We ran HSE06+SOC on holes in Y2Mo4O15 (space group P21/c) (remark: The holes are so heavy that they may hop rather than move in bands, which the calculation assumes) and found that its maximum S²σ/τ at room temperature is 4.7 ×10¹⁰ W/(m K² s). When Mo2Rh9V (space group P4/mmm) is calculated with r2SCAN, the real part of the dielectric constant at a wavelength of 633 nm is -5.9 and the absorptive part ε_2 of the complex permittivity for 633 nm light is 66. When FeGa2Nb6 (space group P-62m) is calculated with r2SCAN, the magnetic moment per atom is 0.04 μ_B/atom. When RhIrGe4 (space group C2/c) is calculated with r2SCAN, the Fermi-level density of states is 0.39 per eV per atom. When C32H16GeI2N8 (space group P-1) is calculated with r2SCAN+rVV10, the unsigned quadrupole coupling constant (QCC) of I is 817 MHz and the highest ν_NQR(I) is 245 MHz. When Br substituting for Se in a sheet of Bi2S2Se (1 in 7) is calculated with LDA (remark: doubtful: it includes the strain energy of another functional's geometry), the energy of substitution is -0.27 eV. When ζ-vanadia (space group C2/m) (temperature: 300) is calculated with Boltzmann equation in the hybrid HSE06, the average κ_L at room temperature (HSE06, BTE) is 4.09 W/m·K, the smallest eigenvalue of κ_lat (HSE06, phonon BTE, T = 300 K) is 1.83 W/m·K, the max-to-min anisotropy ratio of the phonon thermal conductivity at room temperature from HSE06 BTE calculations is 3.64, the avg. phonon linewidth/frequency (300 K, BTE, HSE06) is 3.14 % and the off-diagonal fraction κ_OD/κ_L at room temperature from phonon Boltzmann transport at the HSE06 level is 13.39 %. Experiment gives V2O5 (Pmmn) a thermal conductivity of 4.4 W/(m K) (298 K). We ran HSE06+SOC on the Si1−xGex (x = 0.0625)–Si heterointerface on Si0.625Ge0.375(001) and found that its conduction band offset E_c(Si) − E_c(Si0.9375Ge0.0625) is -0.0460 eV, its valence band offset E_v(Si0.9375Ge0.0625) − E_v(Si) is 0.0287 eV, its calculated band gap of Si0.9375Ge0.0625 is 0.892 eV and its calculated band gap of Si is 0.875 eV.